Computed values

compound; space group; functional; result
Ba2CuB6O12; R-3; PET-OMat-S (machine-learned potential); "unit cell volume (hexagonal axes) 751.2 Å³; number of atoms in the cell 63"
LiNaP2Se4; Cm; DFT-PBEsol; "unit cell volume (16 atoms) 344.1 Å³; volume per atom 21.51 Å³"
VO2; I4/mmm; DFT-r2SCAN; "unit cell volume 562.2 Å³; number of atoms in the cell 24; volume per atom 23.42 Å³"
GaP; -; DFT-r2SCAN; "unit cell volume 162.1 Å³; number of atoms in the cell 8; volume per atom 20.26 Å³"
Sc4FeBr4F; P42/nnm; r2SCAN+U; "unit cell volume 1904 Å³; number of formula units Z 8"
BeCdSiSe4; I-4; DFT-r2SCAN; "unit cell volume 329.6 Å³; number of atoms in the cell 14"
ReAlMgN4; P4122; HSEsol; "unit cell volume 288.4 Å³; number of formula units Z 4"
Sn2Pb3Ge5; I-4m2; DFT-PBE; "unit cell volume 647.2 Å³; number of formula units Z 2; volume per atom 32.36 Å³"